Formula & Symmetry & System & Theory & Remark & Sommerfeld coefficient γ [mJ/(mol K²)] & lab value \\
\hline
Al4Ni3Ag intermetallic & P-4m2, #115 & -0.8% [001] uniaxial strain & PBEsol+DMFT & - & 9.536 & - \\
Mg3MoN3 (magnesium molybdenum nitride) & Cmcm, #63 & - & PBEsol+DMFT & - & 2.716 & - \\
W2VSnS8 (tungsten vanadium tin sulfide) & Imm2, #44 & (010)-plane biaxial strain: -2.25%, cell clamped out of plane & PBEsol+DMFT & - & 37.50 & - \\
YCo2Al2 intermetallic & I4/mmm, #139 & - & PBEsol+DMFT & - & 14.505 & - \\
MnB & I41/amd & - & PBEsol+DMFT & - & 23.30 & MnB (Pnma): Sommerfeld coefficient 5.48 mJ/(mol K²) \\
HfCoGe (hafnium cobalt germanide) & Pnma, #62 & -2.4% (001) biaxial strain & PBEsol+DMFT & - & 6.981 & - \\
TiZr3 intermetallic & Pm-3m, #221 & - & PBEsol+DMFT & - & 16.288 & - \\
TiTaFeCo intermetallic & F-43m, #216 & -3% (001) biaxial strain & PBEsol+DMFT & - & 19.276 & - \\
Ba2RuZnO6 (barium ruthenium zinc oxide) & Fm-3m, #225 & +1% [111] uniaxial strain & PBEsol+DMFT & not the ground state & 48.03 & - \\
Ag2Ni2AsP & P4mm, #99 & using the Rh2Ni2AsP cell parameters & PBEsol+DMFT & - & 9.252 & - \\
MgPt4Ni3Pd intermetallic & Fmm2, #42 & - & PBEsol+DMFT & - & 45.504 & - \\
Mn2FeCoC4 & C2 & - & PBEsol+DMFT & - & 36.360 & - \\